Calculated properties

Compound	Symmetry	System	Method	Remark	Cleavage energy [J/m2]
TiVSe2Te2	Pm, No. 6	atomically thin sheet, 1 layer	PBE+D3(BJ)	-	0.6
PtS2	P-3m1, No. 164	atomically thin sheet, 3 layers	GGA-PBE	doubtful: it includes the strain energy of another functional's geometry	-0.2
ZrTe2	P-3m1, No. 164	atomically thin sheet, 3 layers	PBE+D3(BJ)	-	0.6
ordered Ta0.5Nb0.5SSe	Cm, No. 8	atomically thin sheet, 2 layers	PBE+D3(BJ)	-	0.6